DFT results

When a-Hf₀.₄₅Zr₀.₂₃Si₀.₁₈Al₀.₁₄O₁.₃₃N₀.₄ is calculated with r²SCAN (remark: a learned potential made the glass), the dielectric constant κ (static) is 18.262.
When C₆H₂NF₅ in Cc, monoclinic is calculated with r²SCAN+rVV10, the 2p-projected electron count per F site in the occupied bands is 5.2 and the F 2p-band center vs. VBM (occupied states) is -6.86 eV.
We ran r²SCAN+rVV10 on Sb(BF4)F4 in P21/c and found that its average volume per atom is 13.7 Å³ per atom.
When the (102) surface of W₂PdMgO₈ in P4₂/mmc, tetragonal is calculated with r²SCAN, the surface ionization potential is 6.62 eV.
We ran r²SCAN on Rh₅MnTi₄ in P4/mmm, tetragonal and found that its volume-normalised absorption cross-section of a small spherical particle in water over 400–700 nm is 9.8 μm²/μm³ and its volume-normalised absorption cross-section of a small spherical particle in water over 700–1350 nm is 6.2 μm²/μm³.
We ran r²SCAN0 on IrSb3 in Im-3 and found that its calculated band gap Eg is 1.51 eV.
We ran r²SCAN on Ca3Rh2Ga9 in Immm and found that its hyperbolic bandwidth is 0.00 eV and its average interband dielectric loss factor ε″ over the 800–2500 nm band is 33.
We ran r²SCAN on AuHf₃N in Cmcm, orthorhombic and found that its calculated band gap including spin-orbit coupling is 0.00 eV.
We ran r²SCAN+rVV10 on RuRb₂BrCl₅ in I4mm, tetragonal and found that its ab-plane hole mass is 6.1 m_0 and its mh* (∥ c) is 3.1 m_0.
We ran r²SCAN+D3(BJ) on C10H4Br2N4S4 in P21/c and found that its electron effective mass m* is 1.74 m_0.
We ran r²SCAN on MnYSi₂ in Pnma, orthorhombic and found that its DOS at the Fermi level is 0.55 per eV per atom.
When YRh4In in F-43m is calculated with r²SCAN, the absorptive part of the interband relative permittivity at 3 eV is 10 and the absorptive part of the interband relative permittivity at 5 eV is 8.2.